Computed values

| Crystal | Space group | Theory | Volume of the conventional unit cell [Å³] | Number of formula units Z |
|---|---|---|---|---|
| CdHf | #123 | r2SCAN meta-GGA | 170.8 | 4 |